With DFT (r2SCAN), we obtain for LiMn2As2 (Immm) a density of 4.15 g cm⁻³, a cohesion energy of 3.23 eV per atom and a DOS(EF) of 0.194 per eV per atom.
Calculations on KCaCl3 (potassium calcium chloride) (Pm-3m) with hybrid DFT (HSE06) yield a net spin moment of 0.00 μB/atom.
Calculations on Ga2AlAs2Sb (Cm) (+2.25% shear strain between [001] and [010]) with DFT (PBE) yield a strain energy Es of 1.316 meV per atom and a shear stress τ of 0.728 GPa.
Calculations on Mo2Be10C7 (R-3m) with DFT (r2SCAN) yield a density of 4.31 g cm⁻³, a formation energy with respect to competing phases of 1 meV per atom and a cohesion energy of 5.66 eV per atom.
With DFT (PBEsol), we obtain for InI (indium(I) iodide) (Cmcm) a bulk elastic modulus of 21 GPa.
Calculations on La2AuTl (P4/mmm) with DFT (r2SCAN) yield a formation energy with respect to competing phases of 35 meV per atom and a DOS(EF) of 0.95 per eV per atom.
Calculations on Bh CoPt (P-6m2) with DFT (r2SCAN) yield a max. atomic moment of 2.15 μ_B, a magnetization of 1.03 T, a Fermi-level spin polarization magnitude of 64 % and a min(E_non-FM) − EFM of 137 meV per magnetic atom. Experimentally, CoPt (CuAuI type, P4/mmm) has an ordered moment of 1.6 μB (for Co, atomically ordered). Experimentally, CoPt (L1_0, P4/mmm) has a saturation magnetisation of 1.01 T.
Calculations on GaTeCl (Pnnm) with derived from a calculation of effective masses (r²SCAN on HSE06+D3's structure, without spin-orbit coupling) yield an average in-plane electron effective mass (r2SCAN) of 0.33 m_0.
With r²SCAN+U+rVV10, we obtain for TiV2Cl6 (P-31c) a density of 3.03 g cm⁻³ and a formation energy with respect to competing phases of 63 meV per atom.
With PET-OMAD-S+D3(BJ) (machine-learned potential), we obtain for a sheet of Janus SnSSe (P3m1) (2 layers) a cleaving energy of 0.57 J/m2.
With r²SCAN+rVV10, averaged at 300 K, we obtain for takedaite (calcium orthoborate) a ⟨mh*⟩ of 1.83 m_0.
With hybrid DFT (HSE06), we obtain for Cr3TeBr4Cl3 (P3m1) a calculated Eg of 2.58 eV.
Calculations on LiBF4 (lithium tetrafluoroborate) (Cmcm) with r²SCAN0 yield a calculated Eg of 12.61 eV.
Calculations on an isolated sheet of InTe (indium monotelluride) (P6_3/mmc) (2 layers) with PBE+D3(BJ) yield a cleaving energy of 0.30 J/m2.
With G0W0 from r²SCAN, we obtain for BaAc2Th2O8 (R-3m) (start: r²SCAN) a smallest direct energy gap from single-shot GW with r²SCAN orbitals and eigenvalues of 4.91 eV and an energy of the minimum direct gap above Eg in r²SCAN-based G₀W₀ of 0.18 eV.
With DFT (r2SCAN), we obtain for the (100) surface of In2BP2As (I-4m2) (3.8 Å film) an E_vac − E_CBM of 3.99 eV.